Calculated properties

Calculations on ScFe$_{4}$Al$_{8}$ [I4/mmm, tetragonal] with DFT-r2SCAN yield a ΔE$_{f}$ of -0.37 eV per atom. With DFT-r2SCAN, we obtain for Sc$_{3}$Cu$_{2}$Zn$_{4}$ [C2/m, monoclinic] a Sc-3d N(E$_{F}$) per eV per Sc atom of 0.87, a Cu-3d N(E$_{F}$) per eV per Cu atom of 0.087 and a Zn-3d N(E$_{F}$) per eV per Zn atom of 0.010. With r²SCAN with HSE06 band edges, we obtain for the point defect Sm$_{\mathrm{Ba}}$ in BaTiO$_{3}$ [C222$_{1}$, orthorhombic] (site 8c at 0.01 0.33 0.1) (remark: further charges may be stable) a non-4f unpaired-electron count for net charge +1 of 0.00 and a non-4f unpaired-electron count for net charge 0 of 1. Calculations on Y$_{4}$Ni$_{3}$FeO$_{12}$ [P$\bar{1}$, triclinic] with r²SCAN+U yield an average Y Bader charge of 2.25 e, an average Ni Bader charge of 1.41 e, an average Fe Bader charge of 1.93 e and an average O Bader charge of -1.26 e.